Sc4In (space group #139) was studied in DFT (r2SCAN), where its calculated bandgap energy equals 0.00 eV. WCoP (space group P21/m) was studied in DFT (r2SCAN), where its calculated bandgap energy equals 0.00 eV. Pt3Ag7 (space group C2/m) (-0.75% biaxial strain in the (001) plane) was studied in DFT (r2SCAN), where its calculated bandgap energy equals 0.00 eV. K5CaTaP4 (space group #9) was studied in hybrid DFT (HSE06), where its calculated bandgap energy equals 2.05 eV. Within PBEsol+D3, tin(IV) sulfide (SnS2) (space group #227) (shear strain of +3.6% between the [001] and [110] directions) is found to have a calculated bandgap energy of 1.01 eV. When unstrained SnS2 (2H, P-3m1) is measured, the band gap is 2.2 eV (indirect). CuAlZrS4 (space group Imma) was studied in DFT (r2SCAN), where its calculated bandgap energy equals 0.21 eV. MnNi3Al2 (space group P-3m1) was studied in DFT (r2SCAN), where its calculated bandgap energy equals 0.00 eV. Within hybrid DFT (HSE06), Mo3Te2S4 (space group P3m1) is found to have a calculated bandgap energy of 0.00 eV. RbTl2MoBr8 (space group P2/m) was studied in r²SCAN+U+rVV10, where its calculated bandgap energy equals 0.13 eV. Within r²SCAN+rVV10, Ac2ONI (space group I-4m2) is found to have a calculated bandgap energy of 1.57 eV. Within DFT (r2SCAN), Rb3Th2NpN6 (space group #12) is found to have a calculated bandgap energy of 0.82 eV. TiCoAl (space group #107) was studied in DFT (PBEsol), where its calculated bandgap energy equals 0.00 eV. Cs2HPO3 (space group #62) was studied in hybrid DFT (HSE06), where its calculated bandgap energy equals 6.53 eV. PbCrF4 (space group #140) was studied in r²SCAN+U, where its calculated bandgap energy equals 2.26 eV. MgPbHg2Te4 (space group I-42m) was studied in DFT (PBEsol), where its calculated bandgap energy equals 0.24 eV. ZrS2IBr (space group #2) was studied in hybrid DFT (HSE06), where its calculated bandgap energy equals 2.18 eV.